Within DFT-r2SCAN, CaPd2Ag3 [P6/mmm] is found to have a unscreened plasma energy of free electrons of 5.54 eV, a least unscreened plasma energy over polarisations of 5.37 eV, a lowest plasmon of 6.64 eV, a plasmonic quality −ε1/ε2 at 633 nm of 0.60, a sunlight absorbed by an opaque piece of 37 % and a daylight through a 10 nm film of 44 %.
Sn4CuRhCa2 [Amm2] was studied in DFT-r2SCAN, where its unscreened plasma energy of free electrons equals 4.37 eV, its least unscreened plasma energy over polarisations equals 4.26 eV, its lowest plasmon equals 13.12 eV, its sunlight absorbed by an opaque piece equals 44 %, its daylight through a 10 nm film equals 27 % and its width of hyperbolic range equals 0.00 eV.
Within DFT-r2SCAN, V2Ti [I4/mmm] is found to have a unscreened plasma energy of free electrons of 3.81 eV, a lowest plasmon of 9.33 eV, a sunlight absorbed by an opaque piece of 43 %, a daylight through a 10 nm film of 22 % and a mean interband ε2 from 800 to 2500 nm of 37.
Within DFT-r2SCAN, NiGeTe [P21/c] is found to have a unscreened plasma energy of free electrons of 2.24 eV, a least unscreened plasma energy over polarisations of 2.06 eV, a lowest plasmon of 17.82 eV, a sunlight absorbed by an opaque piece of 42 %, a daylight through a 10 nm film of 13 % and a width of hyperbolic range of 0.00 eV.
Within DFT-r2SCAN, ScZrTi [P-6m2] is found to have a unscreened plasma energy of free electrons of 3.35 eV, a least unscreened plasma energy over polarisations of 2.96 eV, a lowest plasmon of 6.86 eV, a sunlight absorbed by an opaque piece of 43 %, a daylight through a 10 nm film of 19 % and a width of hyperbolic range of 0.00 eV.
Within DFT-r2SCAN, Mg2Au6Al [P42/mnm] is found to have a unscreened plasma energy of free electrons of 5.70 eV, a least unscreened plasma energy over polarisations of 5.28 eV, a plasmonic quality −ε1/ε2 at 633 nm of 1.7, a sunlight absorbed by an opaque piece of 20 %, a daylight through a 10 nm film of 28 % and a width of hyperbolic range of 0.00 eV.
Sc2IrPt3Si4 [P-4m2] was studied in DFT-r2SCAN, where its unscreened plasma energy of free electrons equals 4.39 eV, its least unscreened plasma energy over polarisations equals 4.27 eV, its lowest plasmon equals 19.72 eV, its sunlight absorbed by an opaque piece equals 48 %, its daylight through a 10 nm film equals 27 % and its width of hyperbolic range equals 0.00 eV.
Within DFT-r2SCAN, InPt2La6 [C2/m] is found to have a unscreened plasma energy of free electrons of 2.59 eV, a least unscreened plasma energy over polarisations of 2.41 eV, a lowest plasmon of 11.20 eV, a plasmonic quality −ε1/ε2 at 633 nm of 0.24, a sunlight absorbed by an opaque piece of 38 % and a daylight through a 10 nm film of 23 %.
Within DFT-r2SCAN, Rh2ScSi2 [I4/mmm] is found to have a unscreened plasma energy of free electrons of 4.41 eV, a least unscreened plasma energy over polarisations of 3.79 eV, a lowest plasmon of 18.37 eV, a plasmonic quality −ε1/ε2 at 633 nm of 0.09, a sunlight absorbed by an opaque piece of 42 % and a daylight through a 10 nm film of 27 %.
Sn4Ga5 [I4/mmm] was studied in DFT-r2SCAN, where its unscreened plasma energy of free electrons equals 10.34 eV, its least unscreened plasma energy over polarisations equals 10.25 eV, its lowest plasmon equals 13.46 eV, its plasmonic quality −ε1/ε2 at 633 nm equals 1.7, its sunlight absorbed by an opaque piece equals 11 % and its daylight through a 10 nm film equals 9 %.
Within DFT-r2SCAN, Ga3Ag2Mg [Pmc21] is found to have a unscreened plasma energy of free electrons of 5.97 eV, a least unscreened plasma energy over polarisations of 5.71 eV, a lowest plasmon of 12.83 eV, a plasmonic quality −ε1/ε2 at 633 nm of 0.93, a sunlight absorbed by an opaque piece of 21 % and a daylight through a 10 nm film of 14 %.
Within DFT-r2SCAN, Ag3Ca3SiP2 [P-62m] is found to have a unscreened plasma energy of free electrons of 2.82 eV, a least unscreened plasma energy over polarisations of 2.12 eV, a lowest plasmon of 1.35 eV, a width of clear window above plasmon of 0.00 eV, a sunlight absorbed by an opaque piece of 61 % and a daylight through a 10 nm film of 34 %.
Within DFT-r2SCAN, In7Ir2Zr [I4/mmm] is found to have a unscreened plasma energy of free electrons of 4.47 eV, a least unscreened plasma energy over polarisations of 3.37 eV, a lowest plasmon of 13.17 eV, a sunlight absorbed by an opaque piece of 42 %, a daylight through a 10 nm film of 25 % and a width of hyperbolic range of 0.00 eV.
Within DFT-r2SCAN, ZnRh4Ca2As3 [P-4m2] is found to have a unscreened plasma energy of free electrons of 3.68 eV, a least unscreened plasma energy over polarisations of 3.55 eV, a lowest plasmon of 15.20 eV, a plasmonic quality −ε1/ε2 at 633 nm of 0.24, a sunlight absorbed by an opaque piece of 42 % and a daylight through a 10 nm film of 30 %.
La4Y3MgTe8 [R-3m] was studied in r2SCAN+rVV10, where its unscreened plasma energy of free electrons equals 3.70 eV, its least unscreened plasma energy over polarisations equals 3.60 eV, its lowest plasmon equals 15.06 eV, its sunlight absorbed by an opaque piece equals 54 %, its daylight through a 10 nm film equals 73 % and its width of hyperbolic range equals 0.00 eV.
Within DFT-r2SCAN, Al8Ag4La [I4/mmm] is found to have a unscreened plasma energy of free electrons of 4.53 eV, a least unscreened plasma energy over polarisations of 4.44 eV, a lowest plasmon of 13.75 eV, a plasmonic quality −ε1/ε2 at 633 nm of 0.26, a sunlight absorbed by an opaque piece of 32 % and a daylight through a 10 nm film of 14 %.